Computed values

With r²SCAN+rVV10 shifted to the HSE06 gap, we obtain for C14H18N2O5 (P-1, #2) a photon energy at which the direct absorption coefficient reaches 1 μm⁻¹ of 3.94 eV, a calculated absorption threshold measured from the band-gap energy of 0.08 eV, a photon energy at which the direct absorption coefficient reaches 10 μm⁻¹ of 4.11 eV, a direct absorption coefficient at 589 nm of 0.00 per μm and an ideal solar cell efficiency η (thickness L = 0.5 μm, direct absorption) of 0.1 %.
Calculations on CuRhNiSc (Pmmm, #47) with r²SCAN yield a scandium 3d density of states at the Fermi energy per eV per scandium atom of 0.33, a nickel 3d density of states at the Fermi energy per eV per nickel atom of 0.64, a rhodium 4d density of states at the Fermi energy per eV per rhodium atom of 0.67 and a copper 3d density of states at the Fermi energy per eV per copper atom of 0.15.